First-principles data

paralstonite barium calcium carbonate by HSE06 hybrid DFT => unit cell volume (30 atoms) 405.3 Å³
Pd3P (Pnma) by DFT (PBEsol) => unit cell volume 228.3 Å³, number of formula units Z 4
silicon ditelluride (P2₁/c) by r2SCAN+rVV10 => cell volume V (48 atoms) 1721 Å³, volume per atom 35.86 Å³
GaZn₂NaO₄ (I4̄2m) by HSE06 hybrid DFT => conventional cell volume 199.0 Å³, number of atoms in the cell 16